First-principles data

With HSE06 hybrid DFT, we obtain for Ca2SiO4 (Fddd) a unit cell volume of 737.3 Å³ and a number of formula units Z of 8.

With rev-vdW-DF2, we obtain for VW4S9Te (R3m) a volume of the unit cell (hexagonal axes) of 826.3 Å³ and a number of atoms in the cell of 45.

Calculations on C16H18ClNO3 (P-1) with r2SCAN+rVV10 yield a volume of the unit cell of 734.8 Å³ and a number of formula units Z of 2.

With r2SCAN meta-GGA, we obtain for ZrAl12 (R-3) a unit cell volume (hexagonal axes, Z = 3) of 645.5 Å³.

Calculations on Bi4Si3O12 (I-43m) with DFT (PBE) yield a unit-cell volume of 525.5 Å³ and a number of atoms in the cell of 38.

With r2SCAN meta-GGA, we obtain for V2CrAl (P42/mmc) a conventional cell volume of 104.0 Å³ and a number of formula units Z of 2.

With r2SCAN+rVV10, we obtain for Zn3Al2Sb2Te3 (C2) a unit-cell volume of 571.6 Å³ and a number of atoms in the cell of 20.

With r2SCAN+D4, we obtain for TaPtTe5 (Cmcm) a volume of the unit cell of 798.6 Å³ and a number of formula units Z of 4.

With HSE06 hybrid DFT, we obtain for LaGaSeS (Pm) a unit cell volume (4 atoms) of 94.98 Å³.

With r2SCAN+rVV10, we obtain for BiIn2Te4 (I4/m) a conventional cell volume (Z = 2) of 500.6 Å³.

Calculations on B4PAsSb2 (R3m) with r2SCAN meta-GGA yield a unit cell volume (hexagonal axes) of 368.8 Å³ and a number of atoms in the cell of 24.

With DFT (PBEsol), we obtain for NbVN2 (Pmc21) a unit cell volume of 76.31 Å³, a number of formula units Z of 2 and a volume per atom of 9.539 Å³.